Computed values

- Ca2Pt2Hg (Immm): r²SCAN cell volume (Z = 2) 222.6 Å³, volume per atom 22.26 Å³
- Co3In2Ge2 (Immm, #71): r²SCAN cell volume 209.2 Å³, number of formula units Z 2
- ZrPdSi2 (R-3m, #166): PET-OMat-S (machine-learned potential) cell volume (hexagonal axes, 12 atoms) 198.5 Å³
- Ag2Au3Zn (P4/mmm, #123): HISS+SOC cell volume (Z = 1) 100.8 Å³, volume per atom 16.80 Å³
- CaMn2Ge2 (I4/mmm, #139): MACE-MPA-0 (machine-learned potential) cell volume 175.1 Å³, number of atoms in the cell 10, volume per atom 17.51 Å³
- AlB2N2P (Cm, #8): rVV10 cell volume (12 atoms) 164.8 Å³, volume per atom 13.74 Å³
- Ga2AlN2P (Imm2, #44): PET-MAD-S 1.6 (machine-learned potential) cell volume 164.1 Å³, number of formula units Z 2
- Cd4SSeTe2 (Pmm2, #25): vdW-DF-C09 cell volume (8 atoms) 194.6 Å³
- MnNiSb2 (P-3m1): r²SCAN (remark: not the ground state) cell volume (Z = 1) 77.81 Å³, volume per atom 19.45 Å³
- VCo47Ga16 (Fmm2): r²SCAN cell volume 2952 Å³, number of formula units Z 4, volume per atom 11.53 Å³
- HfGe7O16 (Fmmm): r²SCAN cell volume 933.1 Å³, number of formula units Z 4, volume per atom 9.720 Å³
- CrCo2Pd6 (Fmmm, #69): r²SCAN cell volume (36 atoms) 508.0 Å³, volume per atom 14.11 Å³